DFT results

Nb3WMo (space group C2/m, no. 12) by r2SCAN → per-atom electron population of the occupied Nb(4d) states 4.2, Nb 4d-band center vs. E_F (occupied states) -1.97 eV, per-atom electron population of the occupied W(5d) states 4.9, W 5d-band center vs. E_F (occupied states) -2.01 eV, per-atom electron population of the occupied Mo(4d) states 5.3, Mo 4d-band center vs. E_F (occupied states) -1.93 eV